First-principles data

Compound & Symmetry & Case & Functional & Remark & Result \\
\hline
HfTaFe4 & P-3m1 & - & PBEsol+DMFT at 600 K with a fixed double counting & - & share of the density of states projected onto magnetic ions at the poorer gap edge in dynamical mean-field theory (0 if there is no gap or a wide band sets it) 0.00 %; site-averaged persistent magnetic moment μ_Fe in DMFT 0.77 Bohr magnetons \\
Hf$_{2}$Co & Fd$\bar{3}$m & - & PBEsol+DMFT at 600 K with a fixed double counting & - & share of the density of states projected onto magnetic ions at the poorer gap edge in dynamical mean-field theory (0 if there is no gap or a wide band sets it) 0.00 % \\
RuO$_{2}$ & P4$_{2}$/mnm & double counting: following, bands: pbesol, kelvin: 600 & PBEsol+DMFT at 600 K & - & share of the density of states projected onto magnetic ions at the poorer gap edge in dynamical mean-field theory (0 if there is no gap or a wide band sets it) 0.00 %; quasiparticle residue from DMFT 0.58 \\
Tb$_{6}$CrSbTe & P$\bar{6}$ & j: 0.8, double counting: fixed, bands: r2scan, kelvin: 600 & r²SCAN+DMFT at 600 K with J = 0.8 eV and a fixed double counting & 4f levels left out & share of the density of states projected onto magnetic ions at the poorer gap edge in dynamical mean-field theory (0 if there is no gap or a wide band sets it) 0.00 % \\
Mo3Si4 & I4/mmm & - & r²SCAN+DMFT at 600 K with a fixed double counting & - & share of the density of states projected onto magnetic ions at the poorer gap edge in dynamical mean-field theory (0 if there is no gap or a wide band sets it) 0.00 % \\
ScCoNi4 & F-43m & double counting: fixed, bands: r2scan, kelvin: 600 & r²SCAN+DMFT at 600 K with a fixed double counting & - & share of the density of states projected onto magnetic ions at the poorer gap edge in dynamical mean-field theory (0 if there is no gap or a wide band sets it) 0.00 %; site-averaged persistent magnetic moment μ_Co in DMFT 1.63 Bohr magnetons \\
MnFe$_{6}$Co$_{5}$ & Cmmm & - & PBEsol+DMFT at 600 K with a fixed double counting & - & share of the density of states projected onto magnetic ions at the poorer gap edge in dynamical mean-field theory (0 if there is no gap or a wide band sets it) 0.00 %; site-averaged persistent magnetic moment μ_Mn in DMFT 2.60 Bohr magnetons \\
ScZrMn$_{3}$Co & Cmc2$_{1}$ & - & PBEsol+DMFT at 600 K with a fixed double counting & - & share of the density of states projected onto magnetic ions at the poorer gap edge in dynamical mean-field theory (0 if there is no gap or a wide band sets it) 0.00 % \\
FeNi$_{5}$P & P4/mmm & - & PBEsol+DMFT at 600 K with a fixed double counting & - & share of the density of states projected onto magnetic ions at the poorer gap edge in dynamical mean-field theory (0 if there is no gap or a wide band sets it) 0.00 % \\
FeSiB & C2/m & double counting: fixed, bands: pbesol, kelvin: 300 & PBEsol+DMFT at 300 K with a fixed double counting & - & share of the density of states projected onto magnetic ions at the poorer gap edge in dynamical mean-field theory (0 if there is no gap or a wide band sets it) 0.00 % \\
La3TiP5 & P63/mcm & - & PBEsol+DMFT at 600 K with a fixed double counting & - & share of the density of states projected onto magnetic ions at the poorer gap edge in dynamical mean-field theory (0 if there is no gap or a wide band sets it) 0.00 % \\
Ti$_{2}$FeRh$_{2}$Sn$_{2}$ & P$\bar{4}$m2 & double counting: fixed, bands: pbesol, kelvin: 600 & PBEsol+DMFT at 600 K with a fixed double counting & - & share of the density of states projected onto magnetic ions at the poorer gap edge in dynamical mean-field theory (0 if there is no gap or a wide band sets it) 0.00 % \\
Ru$_{3}$O$_{8}$ & P2$_{1}$/c & double counting: following, bands: r2scan, kelvin: 600 & r²SCAN+DMFT at 600 K & - & share of the density of states projected onto magnetic ions at the poorer gap edge in dynamical mean-field theory (0 if there is no gap or a wide band sets it) 0.00 % \\
FeRh$_{3}$Al$_{4}$ & Im$\bar{3}$m & double counting: fixed, bands: r2scan, kelvin: 600 & r²SCAN+DMFT at 600 K with a fixed double counting & - & share of the density of states projected onto magnetic ions at the poorer gap edge in dynamical mean-field theory (0 if there is no gap or a wide band sets it) 0.00 % \\
CrRuSi2 & P21 & double counting: fixed, bands: pbesol, kelvin: 600 & PBEsol+DMFT at 600 K with a fixed double counting & - & share of the density of states projected onto magnetic ions at the poorer gap edge in dynamical mean-field theory (0 if there is no gap or a wide band sets it) 0.00 % \\
LiVMo$_{2}$N$_{4}$ & Pnnm & double counting: following, bands: r2scan, kelvin: 600 & r²SCAN+DMFT at 600 K & - & share of the density of states projected onto magnetic ions at the poorer gap edge in dynamical mean-field theory (0 if there is no gap or a wide band sets it) 0.00 % \\
CdI2-type CoO$_{2}$ & - & u: 12.0, double counting: following, kelvin: 600 & PBEsol+DMFT at 600 K with U = 12 eV & - & share of the density of states projected onto magnetic ions at the poorer gap edge in dynamical mean-field theory (0 if there is no gap or a wide band sets it) 0.00 % \\
Fe$_{3}$Rh$_{4}$In & Im$\bar{3}$m & double counting: fixed, bands: pbesol, kelvin: 600 & PBEsol+DMFT at 600 K with a fixed double counting & - & share of the density of states projected onto magnetic ions at the poorer gap edge in dynamical mean-field theory (0 if there is no gap or a wide band sets it) 0.00 % \\
HfTiMn$_{3}$Si & R3m & double counting: fixed, bands: pbesol, kelvin: 600 & PBEsol+DMFT at 600 K with a fixed double counting & - & share of the density of states projected onto magnetic ions at the poorer gap edge in dynamical mean-field theory (0 if there is no gap or a wide band sets it) 0.00 % \\